Calculated properties

Q: What does PET-MAD-S 1.6 (machine-learned potential) give for LaAlO3 [I4/mcm]?
A: The volume of the unit cell (Z = 4) is 215.9 Å³.